Calculated properties

| Compound | Symmetry | System | experiment | Method | Remark | Result |
|---|---|---|---|---|---|---|
| NiAs-type aluminum arsenide | - | - | - | LDA | - | D(E) averaged from about 0.2 eV below to about 0.2 eV above EF 0.206 states/eV per atom; average band velocity magnitude at EF 6.687 10⁵ m/s; total energy per atom referenced to the zinc-blende (B3) structure 185.3 meV atom⁻¹ |
| zinc cyanamide | P6_3/mmc | - | - | r²SCAN | doubtful | hole effective mass mh* harmonically averaged over directions 1.029 m_0 |
| ordered Sc0.75Al0.25N | Pm-3m | external pressure of 5 GPa | - | SOGGA11 | - | calculated band gap 0.54 eV |
| Ti2Cr3Co | R-3m | - | - | r²SCAN | - | volume-normalised absorption cross-section of a small spherical particle in water over 400–700 nm 9.9 μm²/μm³; volume-normalised absorption cross-section of a small spherical particle in water over 700–1350 nm 3.3 μm²/μm³ |
| YInSeS | R3m | - | - | r2SCAN+rVV10 | - | average frequency weighted by the Y partial VDOS 141 cm⁻¹; average frequency weighted by the In partial VDOS 52 cm⁻¹; average frequency weighted by the Se partial VDOS 124 cm⁻¹; average frequency weighted by the S partial VDOS 213 cm⁻¹ |
| Mg4NiIrIn2 | P-6m2 | - | - | r²SCAN | metallic, and in good metals electrons carry most of the heat | B/G ratio 2.75; longitudinal sound velocity 4.38 km/s; shear wave velocity 2.17 km/s; average sound speed v_avg 2.44 km/s; θD 272 K; minimum lattice thermal conductivity κ_min 0.68 W/mK |
| bismuth oxyfluoride | R-3m | - | BiOF (zavaritskite, P4/nmm): refractive index 2.213 (at 589 nm) | r2SCAN shifted to the HSE06 gap + SOC | - | static refractive index n(0) 2.15; ε∞ 4.64; index of refraction n for 589 nm light 2.23; long-wavelength birefringence 0.058; birefringence (λ = 589 nm) 0.072; Abbe value 21 |
| HfNiIrAl | F-43m | - | - | r²SCAN | - | V/N 14.9 Å^3/atom |
| Zn6VO4(PO4)3 | P1 | W at the vanadium position | - | the study of a defect (r2SCAN, along one configuration coordinate) | - | full width at half-maximum (FWHM) of the defect-related PL band at 300 K 0.66 eV; HR factor of the defect 10.8 |
| LaSe(100) on Ca2Sn(100) | - | - | - | r2SCAN+rVV10 | - | shortest nearest-neighbour distance across the interface 2.79 Å; interfacial dipole 0.03 eV |
| Zr4TaIn3 | I4/mmm | - | - | r²SCAN | - | calculated band gap 0.00 eV |
| ScHfN | P3m1 | - | - | r²SCAN | - | scandium site moment 0.11 Bohr magnetons |